crystal & symmetry & functional & result \\
\hline
CsAgPaSe4 & P21/m & r2SCAN+rVV10 & occupied Pa 5f band centre relative to EF -1.86 eV; Se 4p electron count per atom (filled states) 4.4; occupied Se 4p band centre relative to EF -2.96 eV \\
RhUS3 & Pnma & DFT (r2SCAN) & occupied S 3p band centre relative to EF -4.13 eV \\
Y4SiAsSe2 & P2/m & DFT (r2SCAN) & occupied As 4p band centre relative to EF -3.12 eV; Se 4p electron count per atom (filled states) 4.7; occupied Se 4p band centre relative to EF -4.61 eV \\
NiSnSe4 & Imma & DFT (r2SCAN) & occupied Se 4p band centre relative to EF -2.78 eV \\
LaFeNiP2 & I-4m2 & DFT (r2SCAN) & occupied Ni 3d band centre relative to EF -2.39 eV; P 3p electron count per atom (filled states) 3.8; occupied P 3p band centre relative to EF -4.21 eV \\
CrSn2Se4 & Pbam & DFT (r2SCAN) & occupied Se 4p band centre relative to EF -2.84 eV \\
U3Rh3Sb4 & I-43d & DFT (r2SCAN) & occupied Sb 5s band centre relative to EF -9.63 eV; Sb 5p electron count per atom (filled states) 3.2; occupied Sb 5p band centre relative to EF -3.05 eV \\